Simulation summary

crystal; symmetry; case; functional; result
Na2UO9P2; No. 33; native O interstitial (O_i); r2SCAN with HSE06 band edges; "no. of unpaired electrons for defect charge +1 1; no. of unpaired electrons for defect charge 0 0.00; no. of unpaired electrons for defect charge -2 0.00"
SrMgZnF6 (strontium magnesium zinc fluoride); No. 163; substitutional O impurity at the F site (OF); r2SCAN with HSE06 band edges; "no. of unpaired electrons for defect charge +1 2; no. of unpaired electrons for defect charge 0 1; no. of unpaired electrons for defect charge -1 0.00"